First-principles data

At the DFT-r2SCAN level, the (001) facet of Sr₃Ge₂O₇ (space group I4/mmm, #139) shows a surface energy σ of 0.66 J m-2.
At the DFT-PBE level, a neutral Te vacancy (site 3 of 6) in HgZnTe2 (space group P3m1) (36-atom cell) shows a theoretical gap between the highest occupied and lowest unoccupied levels of 0.177 eV.